Calculations on BaCaNi3Ge2 (space group Pmma) with DFT (r2SCAN) yield a states at the Fermi level per eV per atom of its element (Ba 5d) of 0.34, a states at the Fermi level per eV per atom of its element (Ca 3d) of 0.21, a states at the Fermi level per eV per atom of its element (Ni 3d) of 0.65, a states at the Fermi level per eV per atom of its element (Ge 4s) of 0.019 and a states at the Fermi level per eV per atom of its element (Ge 4p) of 0.44.
With hybrid DFT (HSE06), we obtain for SrGeRuO5 (space group C2/c) a calculated least direct gap of 2.00 eV.
Calculations on Cd2SeTe (space group P-4m2) with PBE0 yield a calculated band gap of 1.75 eV.
With r2SCAN with HSE06 band edges, we obtain for N on S's site in NdCuS2 (space group P21/c) (site 4e at 0.09 0.73 0.5, in the growth that favours it most) a formation energy with Fermi level at valence band top (charge +1) of 3.68 eV, a formation energy with Fermi level at valence band top (charge 0) of 3.68 eV and a formation energy with Fermi level at valence band top (charge -1) of 3.71 eV.
Calculations on La6Al2GeS14 (space group P3) with DFT (r2SCAN) yield an energy of formation of -2.02 eV per atom.
Calculations on orthorhombic osmium diboride (space group Pmmn) with DFT (r2SCAN) yield an interband ε2 (0.5 eV) of 7.2, an interband ε2 (0.75 eV) of 9.7, an interband ε2 (1 eV) of 11, an interband ε2 (1.25 eV) of 15, an interband ε2 (1.5 eV) of 21 and an interband ε2 (2 eV) of 26.
Calculations on TlPd2TiO5 (space group Pmma) with DFT (r2SCAN) yield a net moment of 0.00 μB per atom.
Calculations on a (010)-oriented Ca2Zn3Al surface (space group Cm) (thickness t = 8.9 Å) with SOGGA yield a work function of 3.55 eV.
Calculations on LiCa2NSe (space group P4/mmm) with DFT (PBEsol) yield an elastic constant C13 of 25.67 GPa, an elastic constant C33 of 115.3 GPa, an elastic constant C44 of 42.24 GPa, a Poisson's ratio (Hill average) of 0.191, a longitudinal speed of sound in a polycrystal of 6.274 km/s and a transverse speed of sound in a polycrystal of 3.877 km/s.
With DFT (r2SCAN), we obtain for stephanite (Ag5SbS4) an electron density of states mass of 0.27 m_e, an effective density of conduction states at 300 K of 3.5e+18 per cm³, a distance to the next conduction band of 0.12 eV, a hole mass of 1.3 m_e, a hole density of states mass of 2.6 m_e and an effective density of valence states at 300 K of 1e+20 per cm³.
With hybrid DFT (HSE06), we obtain for CuFe2O4 (copper(II) ferrite) (space group P4_122) a sizes of the largest moments within atomic spheres (Fe) of 3.95 μB and a sizes of the largest moments within atomic spheres (Cu) of 0.73 μB.
With DFT (r2SCAN), we obtain for Y4PdSeS2 (space group P2/m) a states at the Fermi level of 0.47 per eV per atom.
With r2SCAN with HSE06 band edges, we obtain for C on the O site (C_O) in Nb2P4O15 (space group P2_1) (at (0.48, 0.77, 0.72) on Wyckoff site 2a, growth optimized to form this defect) (remark: further charges may be stable) a formation energy with Fermi level in mid gap of 2.15 eV.
With r2SCAN+rVV10, we obtain for the (001) surface of PbSe (space group I41/amd) a surface ionization energy of 4.63 eV.
Calculations on CaRuRhP2 (space group I-4m2) with DFT (r2SCAN) yield a mean interband ε2 from 800 to 2500 nm of 22.
With r2SCAN's bands fitted to HSE06's (with spin-orbit coupling), we obtain for NaGaS2 (space group I-42d) a band gap of the bands used, in HSE06 with spin-orbit coupling of 3.80 eV.
With r2SCAN+SOC, we obtain for a neutral Mg vacancy (V_Mg) (site 2 of 2) in Mg7TiH16 (space group Fm-3m) (24-atom simulation cell) a density of states within about 0.4 eV of the Fermi level of 0.116 states/eV per atom, a net spin moment of the cell of 0.776 μB, a largest spin moment on one atom of 0.590 μB and a largest orbital moment on one atom, in size of 0.010 μB.
With PBEsol+DMFT, we obtain for Sc2PdZn (space group P4/mmm) a largest lasting moment of a d shell in the paramagnet of 0.000 μB, a largest instantaneous moment of a d shell of 0.740 μB and a mass enhancement of the quasiparticles of 1.002.
With DFT (r2SCAN), we obtain for TiPd8Zn2 (space group Immm) a reflectance (450 nm) of 65 %, a reflectance (550 nm) of 62 %, a reflectance (633 nm) of 64 % and a reflectance (650 nm) of 63 %.
With DFT (r2SCAN), we obtain for Mg2TiSiN4 (space group Pmn2_1) a spontaneous polarisation of 120 μC/cm², a switching barrier upper bound of 105 meV/atom, a polar well depth upper bound of 105 meV/atom, an ideal switching field upper bound of 23.1 MV/cm and a non-polar reference's energy above the crystal of 105 meV/atom.
With r2SCAN+rVV10, we obtain for K2NpS4 (space group I4/mmm) a sizes of spin moments (with spin-orbit coupling, Np) of 1.36 μB.
Calculations on MgBeTi2V2O8 (space group C222_1) (gap: own, wavelength: 589, thickness: 30) with r2SCAN+U with independent particles and r2SCAN+U's gap, where absorption reaches 1 per μm yield a photon energy at which absorption reaches 1 per μm of 1.42 eV.
Calculations on CdHg4Te5 (space group I-4) with vdW-DF2 yield a volume of 40.7 Å³ per atom.
Calculations on Hf4N3 (space group R3m) with DFT (r2SCAN) yield a mean Bader charge (Hf) of 1.50 e and a mean Bader charge (N) of -1.95 e.